First-principles data

Task: estimate the PBEsol+DMFT result for IrPdNi2Si2 in P4mm.
Answer: electronic heat capacity coefficient γ 5.748 mJ/(mol K²)

Task: estimate the PBEsol+DMFT result for CrV2ZnN in No. 123.
Answer: electronic heat capacity coefficient γ 23.975 mJ/(mol K²)

Task: estimate the PBEsol+DMFT result for HfNi2P2 in No. 164.
Answer: electronic heat capacity coefficient γ 11.240 mJ/(mol K²)

Q: What does PBEsol+DMFT give for the (0001) surface of Ca2RuZn6 in P-3m1 (5.8 Å film)?
A: The electronic heat capacity coefficient γ is 14.985 mJ/(mol K²).

Task: estimate the PBEsol+DMFT result for β-molybdenum monoboride (MoB) ((010) in-plane biaxial strain of +1%).
Answer: electronic heat capacity coefficient γ 2.406 mJ/(mol K²)
As measured, unstrained MoB (phase not stated) has a Sommerfeld coefficient of 2.32 mJ/(mol K²).

Q: What does PBEsol+DMFT give for the (100) surface of SrCo2GeP in I4mm (3.8 Å film)?
A: The electronic heat capacity coefficient γ is 9.940 mJ/(mol K²).

Q: What does PBEsol+DMFT give for the TiCu8 (110) surface in No. 139 (10.9 Å slab)?
A: The electronic heat capacity coefficient γ is 19.485 mJ/(mol K²).

Q: What does PBEsol+DMFT give for PdAu4Sn in No. 12?
A: The electronic heat capacity coefficient γ is 4.248 mJ/(mol K²).

Task: estimate the PBEsol+DMFT result for Ru3Co2Ga5 in No. 166.
Answer: electronic heat capacity coefficient γ 13.32 mJ/(mol K²)

Q: What does PBEsol+DMFT give for VWP2 in No. 164?
A: The electronic heat capacity coefficient γ is 5.768 mJ/(mol K²).

Q: What does PBEsol+DMFT give for Ta2CrFe in No. 123?
A: The electronic heat capacity coefficient γ is 9.452 mJ/(mol K²).

Q: What does PBEsol+DMFT give for delta′-niobium mononitride (NbN) ((11-20) plane strained biaxially by +1%, remaining dimensions unchanged)?
A: The electronic heat capacity coefficient γ is 1.076 mJ/(mol K²).
In experiments on unstrained NbN (phase not stated), the Sommerfeld coefficient is 2.6 mJ/(mol K²) (low-temperature specific heat).

Q: What does PBEsol+DMFT give for Co2Au3In2Bi in No. 25?
A: The electronic heat capacity coefficient γ is 75.184 mJ/(mol K²).

Task: estimate the PBEsol+DMFT result for TiZn5 in No. 10.
Answer: electronic heat capacity coefficient γ 7.662 mJ/(mol K²)

Q: What does PBEsol+DMFT give for Zr6AlCrO2 in No. 38 (at p = 4 GPa)?
A: The electronic heat capacity coefficient γ is 18.44 mJ/(mol K²).

Q: What does PBEsol+DMFT give for the BaRuP (101) surface in No. 129 (14.9 Å slab)?
A: The electronic heat capacity coefficient γ is 5.055 mJ/(mol K²).

Q: What does PBEsol+DMFT give for VFeSb in P63/mmc?
A: The electronic heat capacity coefficient γ is 17.949 mJ/(mol K²).

Task: estimate the PBEsol+DMFT result for C15 NbCo2 in No. 227.
Answer: electronic heat capacity coefficient γ 14.646 mJ/(mol K²)
In experiments on it, the Sommerfeld coefficient is 18.9 mJ/(mol K²) (MgCu2 type).

Q: What does PBEsol+DMFT give for NiW3B4 in No. 8?
A: The electronic heat capacity coefficient γ is 7.048 mJ/(mol K²).

Q: What does PBEsol+DMFT give for V3CuAg in No. 63?
A: The electronic heat capacity coefficient γ is 14.625 mJ/(mol K²).

Q: What does PBEsol+DMFT give for FeAlGe in No. 129?
A: The electronic heat capacity coefficient γ is 5.013 mJ/(mol K²).

Q: What does PBEsol+DMFT give for BaPd2Sb2 in No. 129?
A: The electronic heat capacity coefficient γ is 6.290 mJ/(mol K²).

Q: What does PBEsol+DMFT give for MgRuIn in No. 47?
A: The electronic heat capacity coefficient γ is 6.702 mJ/(mol K²).

Q: What does PBEsol+DMFT give for MoCo2Al in No. 225?
A: The electronic heat capacity coefficient γ is 45.32 mJ/(mol K²).

Task: estimate the PBEsol+DMFT result for the Ta2Cr (001) surface in No. 139 (9.7 Å slab).
Answer: electronic heat capacity coefficient γ 5.187 mJ/(mol K²)

Task: estimate the PBEsol+DMFT result for Co4RhVS8 in No. 160.
Answer: electronic heat capacity coefficient γ 25.40 mJ/(mol K²)

Task: estimate the PBEsol+DMFT result for TaCo2Al in Fm-3m (-2% biaxial strain in the (110) plane).
Answer: electronic heat capacity coefficient γ 19.272 mJ/(mol K²)

Q: What does PBEsol+DMFT give for NbCo2Si in Fm-3m?
A: The electronic heat capacity coefficient γ is 26.724 mJ/(mol K²).

Task: estimate the PBEsol+DMFT result for Mo2B3 in No. 63.
Answer: electronic heat capacity coefficient γ 5.405 mJ/(mol K²)

Task: estimate the PBEsol+DMFT result for Nb2RuCu in No. 123.
Answer: electronic heat capacity coefficient γ 8.528 mJ/(mol K²)

Q: What does PBEsol+DMFT give for TaNbW2 in No. 10?
A: The electronic heat capacity coefficient γ is 7.096 mJ/(mol K²).

Q: What does PBEsol+DMFT give for CsCl-type CoSi in Pm-3m?
A: The electronic heat capacity coefficient γ is 6.676 mJ/(mol K²).
Experiment gives CoSi (P213) a Sommerfeld coefficient of 1.3 mJ/(mol K²).